First-principles data

Na$_5$Fe$_4$O$_8$ in P1, #1 / r²SCAN+rVV10 / conventional cell volume (Z = 1): 219.1 Å³ / volume per atom: 12.89 Å³
Mg$_3$In$_3$Ge$_2$ in Pm, #6 / RPBE / conventional cell volume (Z = 1): 192.9 Å³ / volume per atom: 24.11 Å³
CaLuYO$_4$ in Pnma, #62 / r2SCAN / conventional cell volume: 379.1 Å³ / number of formula units Z: 4
Ag2Co2TeO6 in C2/m / MACE-MPA-0 (machine-learned potential) / conventional cell volume (Z = 2): 327.2 Å³
sodium hydride (NaH) in Fm$\bar{3}$m, #225 / HSE06 / conventional cell volume: 111.4 Å³ / number of atoms in the cell: 8
YRhNiB$_2$C in I$\bar{4}$m2, #119 / r2SCAN / conventional cell volume (12 atoms): 137.4 Å³
HfZrReCu in F$\bar{4}$3m, #216 / r²SCAN+rVV10 / conventional cell volume (16 atoms): 275.7 Å³ / volume per atom: 17.23 Å³
MgFeF$_4$ in Cmmm, #65 / SevenNet-l3i5 (machine-learned potential) / conventional cell volume: 143.4 Å³ / number of atoms in the cell: 12
RhAu3Sb2 in R-3m / r²SCAN+rVV10 / conventional cell volume (hexagonal axes, Z = 3): 365.9 Å³
GaTeSe$_2$ in P1, #1 / r²SCAN+rVV10 / conventional cell volume (8 atoms): 238.6 Å³ / volume per atom: 29.82 Å³
Y$_6$(NH$_2$)$_2$As$_5$ in C2/m, #12 / r²SCAN+D4 / conventional cell volume (Z = 2): 647.7 Å³
Mg$_4$Co$_3$IrSn$_4$ in I$\bar{4}$2m, #121 / MACE-MPA-0 (machine-learned potential) / conventional cell volume (24 atoms): 449.5 Å³
thallium jarosite (TlFe$_3$(SO$_4$)$_2$(OH)$_6$) / r²SCAN+U / conventional cell volume (hexagonal axes, Z = 3): 828.4 Å³
BaZrAs$_2$O$_8$ in C2/m, #12 / vdW-DF3-opt1 / conventional cell volume: 379.5 Å³ / number of atoms in the cell: 24
monoclinic dysprosium oxide / r2SCAN / conventional cell volume (30 atoms): 410.4 Å³
KSr$_3$Ta$_4$O$_{12}$ in P4/mmm, #123 / r2SCAN / conventional cell volume: 260.0 Å³ / number of formula units Z: 1 / volume per atom: 13.00 Å³